Simulation summary

DFT-r2SCAN gives SrP2Se6 (P21) a volume of the unit cell of 2151 Å³, a number of atoms in the cell of 72 and a volume per atom of 29.87 Å³.